DFT results

Compound & Space group & Method & Result \\
\hline
C6H26As2Mn3N8S6 & P-1 & r²SCAN+SOC & magnetic anisotropy constant K 0.016 MJ/m³; E_MAE 0.018 meV per magnetic atom; spin-only saturation magnetization μ₀M_s 0.11 T \\
Fe2Pt9Zn & P4/mmm & r²SCAN+SOC & magnetic anisotropy constant K 1.42 MJ/m³; E_MAE 0.78 meV per magnetic atom \\
Ba2YRuO6 & Fm-3m & r²SCAN+SOC & magnetic anisotropy constant K 0.10 MJ/m³; E_MAE 0.092 meV per magnetic atom \\
manganese nickel silver nitride (MnNi2AgN) & P4/mmm & r²SCAN+SOC & magnetic anisotropy constant K -1.51 MJ/m³; E_MAE -0.54 meV per magnetic atom \\